Simulation summary

With r2SCAN meta-GGA, we obtain for HfMg2Sc2 [I4/mmm, no. 139] a plasma frequency of 3.05 eV, a rms Fermi velocity of 3.39 ×10⁵ m/s, a resistivity times mean free path of 19.3 ×10⁻¹⁶ Ω m², a lowest plasma frequency of 1.70 eV, a highest plasma frequency of 3.53 eV and a resistivity times mean free path along best axis of 14.4 ×10⁻¹⁶ Ω m².

Calculations on Y4GeSeS2 [P2/m, no. 10] with r2SCAN meta-GGA yield a plasma frequency of 4.24 eV, a rms Fermi velocity of 7.06 ×10⁵ m/s, a resistivity times mean free path of 20.1 ×10⁻¹⁶ Ω m², a lowest plasma frequency of 3.94 eV, a highest plasma frequency of 4.60 eV and a resistivity times mean free path along best axis of 18.1 ×10⁻¹⁶ Ω m².

Calculations on AlBa3 [Pnma, no. 62] with r2SCAN meta-GGA yield a plasma frequency of 0.66 eV, a rms Fermi velocity of 1.63 ×10⁵ m/s, a resistivity times mean free path of 193 ×10⁻¹⁶ Ω m², a lowest plasma frequency of 0.60 eV, a highest plasma frequency of 0.76 eV and a resistivity times mean free path along best axis of 155 ×10⁻¹⁶ Ω m².

With r2SCAN meta-GGA, we obtain for Ru4Mg17Y2 [I-42m, no. 121] a plasma frequency of 2.12 eV, a rms Fermi velocity of 2.67 ×10⁵ m/s, a resistivity times mean free path of 32.7 ×10⁻¹⁶ Ω m², a lowest plasma frequency of 1.78 eV, a highest plasma frequency of 2.27 eV and a resistivity times mean free path along best axis of 30.4 ×10⁻¹⁶ Ω m².

Calculations on GaFe2ScC [Cmcm, no. 63] with r2SCAN meta-GGA yield a plasma frequency of 2.58 eV, a rms Fermi velocity of 2.67 ×10⁵ m/s, a resistivity times mean free path of 22.2 ×10⁻¹⁶ Ω m², a lowest plasma frequency of 1.72 eV, a highest plasma frequency of 2.93 eV and a resistivity times mean free path along best axis of 17.4 ×10⁻¹⁶ Ω m².

Calculations on La2ScSnO [P4/mmm] with r2SCAN meta-GGA yield a plasma frequency of 2.36 eV, a rms Fermi velocity of 3.32 ×10⁵ m/s, a resistivity times mean free path of 32.0 ×10⁻¹⁶ Ω m², a lowest plasma frequency of 2.04 eV, a highest plasma frequency of 2.89 eV and a resistivity times mean free path along best axis of 22.1 ×10⁻¹⁶ Ω m².

Calculations on Hg3K6Rb2O [C2/m, no. 12] with r2SCAN meta-GGA yield a plasma frequency of 1.85 eV, a rms Fermi velocity of 3.30 ×10⁵ m/s, a resistivity times mean free path of 50.2 ×10⁻¹⁶ Ω m², a lowest plasma frequency of 1.65 eV, a highest plasma frequency of 2.15 eV and a resistivity times mean free path along best axis of 40.4 ×10⁻¹⁶ Ω m².

With r2SCAN meta-GGA, we obtain for Cd2Pd3Na3 [P-62m, no. 189] a plasma frequency of 5.12 eV, a rms Fermi velocity of 8.93 ×10⁵ m/s, a resistivity times mean free path of 17.1 ×10⁻¹⁶ Ω m², a lowest plasma frequency of 4.17 eV, a highest plasma frequency of 6.62 eV and a resistivity times mean free path along best axis of 10.4 ×10⁻¹⁶ Ω m².

Calculations on AlNi8Ge2 [Immm, no. 71] with r2SCAN meta-GGA yield a plasma frequency of 3.75 eV, a rms Fermi velocity of 3.60 ×10⁵ m/s, a resistivity times mean free path of 13.5 ×10⁻¹⁶ Ω m², a lowest plasma frequency of 3.20 eV, a highest plasma frequency of 4.63 eV and a resistivity times mean free path along best axis of 9.12 ×10⁻¹⁶ Ω m².

Calculations on Zr5Al4 [P63/mcm] with r2SCAN meta-GGA yield a plasma frequency of 2.80 eV, a rms Fermi velocity of 3.00 ×10⁵ m/s, a resistivity times mean free path of 19.8 ×10⁻¹⁶ Ω m², a lowest plasma frequency of 2.22 eV, a highest plasma frequency of 3.71 eV and a resistivity times mean free path along best axis of 12.0 ×10⁻¹⁶ Ω m².

With r2SCAN meta-GGA, we obtain for Ga9Rh2Ba3 [Immm, no. 71] a plasma frequency of 2.83 eV, a rms Fermi velocity of 4.43 ×10⁵ m/s, a resistivity times mean free path of 29.0 ×10⁻¹⁶ Ω m², a lowest plasma frequency of 1.92 eV, a highest plasma frequency of 3.65 eV and a resistivity times mean free path along best axis of 19.0 ×10⁻¹⁶ Ω m².

Calculations on β-gold monoselenide with r2SCAN meta-GGA yield a plasma frequency of 1.70 eV, a rms Fermi velocity of 4.90 ×10⁵ m/s, a resistivity times mean free path of 99.1 ×10⁻¹⁶ Ω m², a lowest plasma frequency of 0.75 eV, a highest plasma frequency of 2.73 eV and a resistivity times mean free path along best axis of 40.9 ×10⁻¹⁶ Ω m².